{"formula": "monoclinic CsNaTiS3", "sg": "C2/c", "xc": "r2SCAN+rVV10", "unit cell volume (24 atoms) [Å³]": 625.7, "volume per atom [Å³]": 26.07}